Calculated properties

hexagonal HgZnS$_{2}$ in No. 186; DFT-LDA; conventional cell volume (8 atoms) 171.1 Å³
tetragonal K$_{2}$LiTaO$_{4}$ in No. 82; r2SCAN meta-GGA; cell volume (16 atoms) 260.5 Å³; volume per atom 16.28 Å³